Computed values

1. tetragonal strontium hafnate (I4/mcm): r²SCAN lowest Γ-point phonon frequency excluding acoustic modes (imaginary reported as negative) -74.92 1/cm, average high-frequency dielectric constant 4.084, isotropically averaged refractive index n(λ → ∞) 2.021, optical birefringence (extraordinary minus ordinary) 0.027